Computed values

MACE-MPA-0 (machine-learned potential) predicts that BaSrZn2SiSn(11-20) (No. 156) (t_film = 4.4 Å) has a surface energy σ of 0.67 J m⁻².
r²SCAN gives the (10-14) surface of CePaC2 (R-3m) a surface energy σ of 0.90 J m⁻².
r²SCAN gives MnFe2Co3(001) (No. 123) a surface energy σ of 2.38 J m⁻².
r²SCAN predicts that the (10-1) surface of Sc6Se5S (C2/m) (ending in Sc over Sc4Se5S) has a surface energy σ of 0.60 J m⁻².
r2SCAN+SOC gives CaScPt2Al(100) (No. 119) (t_film = 12.5 Å) a surface energy σ of 1.22 J m⁻².
r²SCAN gives the (100) surface of KTcO(AsO4) (Pna21) a surface energy σ of 0.65 J m⁻².
r²SCAN predicts that the (11-20) surface of K6CdO4 (P63mc) (ending in K (out of KO) over O (out of KO) and K) has a surface energy σ of 0.34 J m⁻².
r²SCAN predicts that DyGaAl(11-24) (No. 194) has a surface energy σ of 1.28 J m⁻².